{"compound": "Ti3Ru2Ir", "space_group": "I4/mmm", "system": "I4/mmm ordering, 56% unlike pairs", "method": "OFR2", "remark": "doubtful: it includes the strain energy of another functional's geometry", "energy relative to the P4/mmm ordering [meV/atom]": -3.444}